Calculated properties

Formula & Space group & Theory & Unit-cell volume (4 atoms) [Å³] \\
\hline
SiGe & P63/mmc & LDA & 70.14 \\